{"compound": "Cs2Ba2BiSb", "space_group": "P-4m2", "method": "DFT (LDA)", "unit cell volume (12 atoms) [Å³]": 591.7}
{"compound": "L12 Ni3Pd", "space_group": "Pm-3m", "method": "DFT (PBEsol)", "cell volume V (Z = 1) [Å³]": 46.15}